DFT results

SrSnS3 (Cmcm), at 600 K; r2SCAN meta-GGA; lattice thermal conductivity: 1.9 W/mK; lattice thermal conductivity without isotope scattering: 1.9 W/mK; κ_lat (grain size 100 nm): 1.5 W/mK; lattice thermal diffusivity: 1.1 mm²/s; volumetric specific heat at constant volume: 1.76 MJ/(m³ K); heat-capacity-weighted mean anharmonic linewidth relative to frequency (%): 6.0
NiCr2GeO6 (R3), at 300 K; r2SCAN+U; lattice thermal conductivity: 25 W/mK; lattice thermal conductivity without isotope scattering: 25 W/mK; κ_lat (grain size 100 nm): 12 W/mK; lattice thermal diffusivity: 8.1 mm²/s; volumetric specific heat at constant volume: 3.06 MJ/(m³ K); heat-capacity-weighted mean anharmonic linewidth relative to frequency (%): 0.86